Boltzmann equation in the hybrid HSE06 predicts that spinel nickel germanate (temperature: 300) has a HSE06-BTE average phonon linewidth normalized by frequency at 300 K of 1.07 % and a wave-like tunneling fraction of κ$_L$ at 300 K from the Boltzmann transport equation with HSE06 of 1.66 %.

Boltzmann equation in the hybrid HSE06 predicts that Ca$_2$BN (space group P2$_1$/c) (temperature: 300) has a HSE06-BTE average phonon linewidth normalized by frequency at 300 K of 1.58 % and a wave-like tunneling fraction of κ$_L$ at 300 K from the Boltzmann transport equation with HSE06 of 3.29 %.